Computed values

HSE03 gives GaAg2BO4 in I-4, no. 82 a unit cell volume of 181.2 Å³ and a number of formula units Z of 2.
AM05 predicts that fcc Au has a unit cell volume (4 atoms) of 68.91 Å³ and a volume per atom of 17.23 Å³.
r²SCAN predicts that NpPaO6 in I4/mmm, no. 139 has a unit cell volume of 296.5 Å³ and a number of atoms in the cell of 16.
HSE06+D3 gives C5H6N2O5 in P-1 a unit cell volume of 329.9 Å³, a number of atoms in the cell of 36 and a volume per atom of 9.165 Å³.
r²SCAN gives WCsSbO6 in Ima2, no. 46 a unit cell volume (Z = 4) of 550.8 Å³.
optB88-vdW predicts that Ag2SrSi2 in I4/mmm, no. 139 has a unit cell volume (Z = 2) of 207.5 Å³.
GFN1-xTB (tight binding) gives ordered Ga0.5Al0.5As in P3m1, no. 156 a unit cell volume (4 atoms) of 91.26 Å³ and a volume per atom of 22.81 Å³.
AM05 gives pyrite-type OsS2 a unit cell volume (12 atoms) of 174.8 Å³ and a volume per atom of 14.57 Å³.
PBEsol predicts that K2SCl6 in C2/m, no. 12 has a unit cell volume (18 atoms) of 448.5 Å³.
r²SCAN predicts that MgZn2-type Re2Y has a unit cell volume (12 atoms) of 222.8 Å³.
r²SCAN predicts that PtCa2AsTe in P63/mmc, no. 194 has a unit cell volume (Z = 2) of 253.8 Å³.
HSE12s gives CoNiZnSi in F-43m (remark: doubtful) a unit cell volume (Z = 4) of 187.0 Å³ and a volume per atom of 11.69 Å³.
HSE06 predicts that Ga6Sc5YO18 in P3, no. 143 has a unit cell volume (Z = 1) of 333.7 Å³.
LDA predicts that CrNbN2 in R-3m has a unit cell volume (hexagonal axes, 12 atoms) of 110.3 Å³.
r²SCAN gives Mg11Cu4In9 in Cmmm a unit cell volume (48 atoms) of 977.8 Å³.
r²SCAN predicts that MnZrGe in Pnma, no. 62 has a unit cell volume of 204.7 Å³ and a number of atoms in the cell of 12.
PET-MAD-S 1.6 (machine-learned potential) gives TiO2-II in Pbcn a unit cell volume of 122.7 Å³ and a number of formula units Z of 4.
r²SCAN predicts that HfGe in F-43m, no. 216 has a unit cell volume of 222.3 Å³, a number of formula units Z of 4 and a volume per atom of 27.79 Å³.
PBEsol gives Ga4AlSr in P6/mmm, no. 191 a unit cell volume of 119.7 Å³ and a number of formula units Z of 1.
r²SCAN predicts that Pt6MnHf in Fm-3m, no. 225 has a unit cell volume (Z = 4) of 498.9 Å³.
r²SCAN predicts that Fe2YCa2N5 in Immm, no. 71 has a unit cell volume of 251.0 Å³ and a number of formula units Z of 2.
r²SCAN gives BeZnTe2 in Pna21, no. 33 a unit cell volume (Z = 4) of 406.7 Å³ and a volume per atom of 25.42 Å³.
r²SCAN predicts that GaAl2AsSb2 in Imm2 has a unit cell volume of 325.0 Å³, a number of formula units Z of 2 and a volume per atom of 27.08 Å³.
r²SCAN predicts that PtFe4Mo in F-43m, no. 216 has a unit cell volume (Z = 4) of 306.5 Å³.